DFT results

Compound	Space group	Functional	Result
SrCa7Mn7TiO23	P1	r²SCAN+U	elastic stiffness C44 93.2 GPa; elastic stiffness C55 89.9 GPa; elastic stiffness C66 97.0 GPa; elastic stiffness C14 1.1 GPa; elastic stiffness C15 -2.2 GPa; elastic stiffness C16 3.7 GPa
TlNd₂	P6₃/mmc, no. 194	r²SCAN	elastic stiffness C11 78.9 GPa; elastic stiffness C12 54.2 GPa; elastic stiffness C13 24.5 GPa; elastic stiffness C33 86.7 GPa; elastic stiffness C44 27.8 GPa
Pd₅LaSrGe₂	P4/mmm, no. 123	r²SCAN	elastic stiffness C11 118 GPa; elastic stiffness C12 70.7 GPa; elastic stiffness C13 88.2 GPa; elastic stiffness C33 119 GPa; elastic stiffness C44 31.9 GPa; elastic stiffness C66 22.1 GPa
Cs4CaZn3F12	R-3m	r²SCAN	elastic stiffness C11 80.5 GPa; elastic stiffness C12 32.7 GPa; elastic stiffness C13 34.1 GPa; elastic stiffness C33 97.6 GPa; elastic stiffness C44 20.9 GPa; elastic stiffness C14 -0.3 GPa